A vanadium-for-aluminum substitution in Ba2CaAl2P4 (C2/m) was studied in r2SCAN+rVV10 with HSE06 band edges, where its FWHM at 300 K of the luminescence from electron capture by a centre of charge +1 equals 0.30 eV. Within r2SCAN+rVV10, amorphous Zr51Ti39Hf10 oxide (remark: a learned potential made the glass) is found to have a ρ of 5.35 g/cc. SrLaZnGa (F-43m) was studied in DFT (r2SCAN), where its mean atoms-in-molecules (AIM) basin volume for Sr equals 20.0 Å3, its mean atoms-in-molecules (AIM) basin volume for La equals 26.8 Å3, its mean atoms-in-molecules (AIM) basin volume for Zn equals 29.6 Å3 and its mean atoms-in-molecules (AIM) basin volume for Ga equals 34.9 Å3. Ti8C2N (C2/m) was studied in AM05 (remark: doubtful: it includes the strain energy of another functional's geometry), where its formation energy from the elements equals -0.7 eV per atom. Within DFT (r2SCAN), Sr5Ag2 (C2/c) is found to have a bulk elastic modulus of 18 GPa. Within DFT (r2SCAN), RhPdGe (F-43m) is found to have a Ge 4p PDOS per atom integrated over occupied states of 2.6 and a barycentre of the filled part of the Ge 4p band referenced to the Fermi energy of -4.16 eV. Within DFT (r2SCAN), Zn4IrCu (I4/mmm) is found to have a formation energy from the elements of -0.2 eV per atom. Within r2SCAN+U, Ca2MnTaO6 (P-1) is found to have a slope of ln(magnetic moment) vs. ln(volume) of 0.24 and a B of 162 GPa. LaV2B6 (Immm) was studied in phonons alone in r2SCAN, at 300 K, where its r2SCAN electron mean free path at 300 K equals 7.8 nm. Ta13VB4C12 (P-3m1) was studied in DFT (r2SCAN), where its shear elastic modulus equals 228 GPa and its E equals 556 GPa. Ga2AlTe3 (C2/m) (at 600 K) was studied in r2SCAN+rVV10, where its median mean free path of heat carriers equals 29 nm, its median v_g (heat carriers) equals 1.6 km/s and its median lifetime of heat-carrying phonons equals 17 ps. Within r2SCAN+U, LuCrF6 (Fm-3m) is found to have an energy separation to the next valence band of the same spin of 0.00 eV.